At the r2SCAN+D3(BJ) level, 1T-SiTe2 [P-3m1] shows a volume of the unit cell (Z = 1) of 83.44 Å³.
According to r2SCAN, Ag13Ga2 [P-1] has a unit-cell volume (Z = 1) of 256.2 Å³.
At the PET-OMAD-S (machine-learned potential) level, Cd2Zn2SeTe3 [R3m] shows a unit cell volume (hexagonal axes) of 710.5 Å³ and a number of atoms in the cell of 24.
At the LDA level, Tl2SbBi [I-42d] shows a cell volume V (16 atoms) of 597.2 Å³.
According to PBEsol, Zn8Ag [I4/mmm] has a unit cell volume of 259.2 Å³ and a number of atoms in the cell of 18.
At the WC level, NbPdPt [I4mm] shows a unit cell volume of 95.16 Å³ and a number of formula units Z of 2.
At the r2SCAN-L level, rhodium aluminide [P213] shows a unit cell volume (Z = 4) of 111.1 Å³ and a volume per atom of 13.88 Å³.
At the PET-OMat-S+D3(BJ) (machine-learned potential) level, ZnMg3S4 [Fmm2] shows a conventional cell volume of 689.4 Å³ and a number of formula units Z of 4.
At the r2SCAN level, La2PdZn3Ga4 [P-4m2] shows a unit cell volume (Z = 1) of 195.3 Å³.
According to r2SCAN, scandium aluminate [Pbcn] has a cell volume (Z = 8) of 484.8 Å³.
According to r2SCAN, Rb2TlF3 [C2/m] has a cell volume (Z = 4) of 529.9 Å³.
At the r2SCAN+rVV10 level, ZrRuSb [F-43m] shows a cell volume (Z = 4) of 249.5 Å³.
According to vdW-DF3-opt2, Be3Al2Si6O18 beryl has a unit-cell volume (Z = 2) of 687.9 Å³ and a volume per atom of 11.86 Å³.
At the PBEsol level, Mg3ZnO4 [Pmm2] shows a unit cell volume of 89.03 Å³ and a number of formula units Z of 1.
At the r2SCAN level, Li5PdSe [P4/mmm] shows a volume of the conventional unit cell of 112.4 Å³ and a number of atoms in the cell of 7.
According to r2SCAN, CuHgF5 [C2/m] (remark: doubtful) has a unit cell volume (14 atoms) of 187.1 Å³ and a volume per atom of 13.37 Å³.
At the PET-OMat-S (machine-learned potential) level, Hf2Zr2TiCrN6 [C2] (remark: not the ground state) shows a volume of the unit cell of 267.1 Å³ and a number of formula units Z of 2.
According to PBE, V2RhPd2Ga [P-3m1] has a volume of the conventional unit cell of 175.3 Å³ and a number of atoms in the cell of 12.
According to r2SCAN, ScMoFe4 [F-43m] has a unit cell volume of 328.8 Å³ and a number of atoms in the cell of 24.
According to HSE06+D3(BJ), Y3N2 [R-3m] has a volume of the unit cell (hexagonal axes) of 264.4 Å³ and a number of formula units Z of 3.
According to PBEsol, CsKRb2Zr2F12 [P3m1] has a cell volume (18 atoms) of 314.3 Å³.
At the EAM (force field) level, Co3PdNi6 [P21/m] shows a unit cell volume of 228.6 Å³, a number of atoms in the cell of 20 and a volume per atom of 11.43 Å³.
At the PBEsol level, CsBaCl3 [P4/mbm] shows a unit cell volume (Z = 2) of 385.8 Å³.
At the r2SCAN50 level, cadmium gallium selenide [P-42m] shows a volume of the unit cell (Z = 1) of 177.9 Å³.
According to PBEsol, calcium scandate [Cmcm] has a volume of the unit cell of 326.2 Å³, a number of atoms in the cell of 28 and a volume per atom of 11.65 Å³.
According to PBEsol, TiTaNb2N4 [P4/mmm] has a cell volume of 81.70 Å³ and a number of atoms in the cell of 8.
According to WC, ZnIn2SiO6 [R3] has a unit cell volume (hexagonal axes, 30 atoms) of 320.7 Å³.
At the r2SCAN+rVV10 level, AlB3N4 [Imm2] shows a unit cell volume (16 atoms) of 157.8 Å³.
At the LDA level, HgZnSi2P4 [I-4] shows a conventional cell volume of 314.1 Å³ and a number of formula units Z of 2.
According to r2SCAN, BAl3N4 [Cm] has a unit cell volume (32 atoms) of 294.5 Å³.
At the r2SCAN level, CrFe4Pd [F-43m] shows a cell volume of 321.1 Å³ and a number of formula units Z of 4.
According to MACE-MPA-0 (machine-learned potential), Zn3Pt3Si2 [Pmmm] has a volume of the unit cell of 114.0 Å³ and a number of atoms in the cell of 8.